DFT results

r2SCAN shifted to the HSE06 gap predicts that Al₁₇O₂₁N₃ (P1) has a refractive index n (λ → ∞) of 1.74, a high-frequency dielectric constant of 3.04, a n at 589 nm of 1.76, a static electronic birefringence of 0.014, a double refraction for 589 nm light of 0.014 and a reciprocal dispersive power of 72.

r2SCAN shifted to the HSE06 gap predicts that Nb₁₅MoO₄₀F (C2) has a refractive index n (λ → ∞) of 2.19, a high-frequency dielectric constant of 4.81, a n at 589 nm of 2.28, a static electronic birefringence of 0.131, a double refraction for 589 nm light of 0.151 and a reciprocal dispersive power of 19.

r2SCAN shifted to the HSE06 gap gives KAcZn₂H₈ (P3̄) a refractive index n (λ → ∞) of 1.89, a high-frequency dielectric constant of 3.56, a n at 589 nm of 1.95, a static electronic birefringence of 0.048, a double refraction for 589 nm light of 0.066 and a reciprocal dispersive power of 18.

r2SCAN+rVV10 shifted to the HSE06 gap gives CHKN₂ (P2₁2₁2₁) a refractive index n (λ → ∞) of 1.66, a high-frequency dielectric constant of 2.77, a n at 589 nm of 1.69, a static electronic birefringence of 0.084, a double refraction for 589 nm light of 0.090 and a reciprocal dispersive power of 40.

r2SCAN+rVV10 shifted to the HSE06 gap gives alpha-CsPbI₃ a refractive index n (λ → ∞) of 2.33, a high-frequency dielectric constant of 5.43, a n at 589 nm of 2.77, a photon energy at which the direct absorption coefficient reaches 1 μm⁻¹ of 1.80 eV, a computed absorption onset relative to the band gap of 0.04 eV and a photon energy at which the direct absorption coefficient reaches 10 μm⁻¹ of 2.50 eV. Measurements on CsPbI3 (phase not stated) find a refractive index of 2.46 (at 435 nm).

r2SCAN+rVV10 shifted to the HSE06 gap predicts that Mg2SnCl6 (P-31m) has a refractive index n (λ → ∞) of 1.91, a high-frequency dielectric constant of 3.64, a n at 589 nm of 1.96, a static electronic birefringence of 0.003, a double refraction for 589 nm light of 0.004 and a reciprocal dispersive power of 22.

r2SCAN shifted to the HSE06 gap predicts that La₂PrNdO₄Se₃ (Amm2) has a refractive index n (λ → ∞) of 2.61, a high-frequency dielectric constant of 6.80, a n at 589 nm of 3.14, a static electronic birefringence of 0.966, a double refraction for 589 nm light of 1.998 and a photon energy at which the direct absorption coefficient reaches 1 μm⁻¹ of 2.39 eV.

r2SCAN+U shifted to the HSE06 gap gives Tl₃Zn₂NiF₉ (P3̄m1) a refractive index n (λ → ∞) of 1.83, a high-frequency dielectric constant of 3.33, a n at 589 nm of 1.86, a static electronic birefringence of 0.000, a double refraction for 589 nm light of 0.001 and a reciprocal dispersive power of 34.

r2SCAN shifted to the HSE06 gap predicts that MgInTiS₄ (Imma) has a refractive index n (λ → ∞) of 2.53, a high-frequency dielectric constant of 6.40, a n at 589 nm of 2.90, a static electronic birefringence of 0.106, a double refraction for 589 nm light of 0.441 and a photon energy at which the direct absorption coefficient reaches 1 μm⁻¹ of 1.82 eV.

r2SCAN+U shifted to the HSE06 gap gives Sr₂Mn(BO₃)₂ (R3̄m) a refractive index n (λ → ∞) of 1.77, a high-frequency dielectric constant of 3.12, a n at 589 nm of 1.79, a static electronic birefringence of 0.067, a double refraction for 589 nm light of 0.071 and a reciprocal dispersive power of 52.

r2SCAN shifted to the HSE06 gap gives LaTiTaO6 (C2) a refractive index n (λ → ∞) of 2.08, a high-frequency dielectric constant of 4.32, a n at 589 nm of 2.13, a static electronic birefringence of 0.110, a double refraction for 589 nm light of 0.120 and a reciprocal dispersive power of 32.

r2SCAN shifted to the HSE06 gap predicts that La₄PtO₇ (C2/m) has a refractive index n (λ → ∞) of 2.15, a high-frequency dielectric constant of 4.62, a n at 589 nm of 2.21, a static electronic birefringence of 0.119, a double refraction for 589 nm light of 0.141 and a photon energy at which the direct absorption coefficient reaches 1 μm⁻¹ of 3.75 eV.

r2SCAN+U shifted to the HSE06 gap gives PbBi₂NiO₆ (R3) a refractive index n (λ → ∞) of 2.42, a high-frequency dielectric constant of 5.84, a n at 589 nm of 2.56, a static electronic birefringence of 0.067, a double refraction for 589 nm light of 0.089 and a reciprocal dispersive power of 12.

r2SCAN+rVV10 shifted to the HSE06 gap gives C₆H₈Br₂HgN₂ (P1̄) a refractive index n (λ → ∞) of 1.87, a high-frequency dielectric constant of 3.49, a n at 589 nm of 1.92, a static electronic birefringence of 0.312, a double refraction for 589 nm light of 0.350 and a reciprocal dispersive power of 21.

r2SCAN+rVV10 shifted to the HSE06 gap predicts that Cs2GeSe3 (C2/m) has a refractive index n (λ → ∞) of 2.08, a high-frequency dielectric constant of 4.33, a n at 589 nm of 2.19, a static electronic birefringence of 0.143, a double refraction for 589 nm light of 0.176 and a reciprocal dispersive power of 12.

r2SCAN shifted to the HSE06 gap predicts that Er2WO6 (P2/c) has a refractive index n (λ → ∞) of 2.11, a high-frequency dielectric constant of 4.45, a n at 589 nm of 2.16, a static electronic birefringence of 0.093, a double refraction for 589 nm light of 0.108 and a reciprocal dispersive power of 30.

r2SCAN+U shifted to the HSE06 gap predicts that LiCo(SO4)(OH) (P21/c) has a refractive index n (λ → ∞) of 1.66, a high-frequency dielectric constant of 2.75, a n at 589 nm of 1.67, a static electronic birefringence of 0.012, a double refraction for 589 nm light of 0.013 and a reciprocal dispersive power of 63.

r2SCAN shifted to the HSE06 gap predicts that Ba₂YAmO₆ (Fm3̄m) has a refractive index n (λ → ∞) of 2.06, a high-frequency dielectric constant of 4.24, a n at 589 nm of 2.12, a reciprocal dispersive power of 24, a photon energy at which the direct absorption coefficient reaches 1 μm⁻¹ of 3.43 eV and a computed absorption onset relative to the band gap of 0.14 eV.

r2SCAN shifted to the HSE06 gap + SOC predicts that YHPo (P6̄m2) has a refractive index n (λ → ∞) of 3.26, a high-frequency dielectric constant of 10.6, a n at 589 nm of 3.94, a static electronic birefringence of 0.246, a double refraction for 589 nm light of 0.382 and a photon energy at which the direct absorption coefficient reaches 1 μm⁻¹ of 1.73 eV.

r2SCAN+rVV10 shifted to the HSE06 gap predicts that CsRbSnCl₄ (I4mm) has a refractive index n (λ → ∞) of 1.92, a high-frequency dielectric constant of 3.70, a n at 589 nm of 2.47, a static electronic birefringence of 0.193, a double refraction for 589 nm light of 0.871 and a photon energy at which the direct absorption coefficient reaches 1 μm⁻¹ of 2.07 eV.

r2SCAN shifted to the HSE06 gap gives Pr₂O₂(CO₃) (Cmcm) a refractive index n (λ → ∞) of 1.86, a high-frequency dielectric constant of 3.46, a n at 589 nm of 1.89, a static electronic birefringence of 0.085, a double refraction for 589 nm light of 0.090 and a reciprocal dispersive power of 47.

r2SCAN shifted to the HSE06 gap gives Cs2Li2GeO4 (P-1) a refractive index n (λ → ∞) of 1.72, a high-frequency dielectric constant of 2.95, a n at 589 nm of 1.74, a static electronic birefringence of 0.019, a double refraction for 589 nm light of 0.020 and a reciprocal dispersive power of 46.

r2SCAN shifted to the HSE06 gap predicts that SrPbCdO₂Cl₂ (Cm) has a refractive index n (λ → ∞) of 1.97, a high-frequency dielectric constant of 3.87, a n at 589 nm of 2.02, a static electronic birefringence of 0.039, a double refraction for 589 nm light of 0.041 and a reciprocal dispersive power of 24.

r2SCAN+rVV10 shifted to the HSE06 gap predicts that FrRb₂Ag₃P₂ (R3̄m) has a refractive index n (λ → ∞) of 2.64, a high-frequency dielectric constant of 6.97, a n at 589 nm of 3.24, a static electronic birefringence of 0.089, a double refraction for 589 nm light of 0.373 and a photon energy at which the direct absorption coefficient reaches 1 μm⁻¹ of 1.93 eV.